Computed values

formula  functional  grain-interior solute concentration [at%]
0.11% Zr-doped Cu with 120 nm grains and Σ5(310) GBs  PBE segregation energy in McLean's isotherm  0.014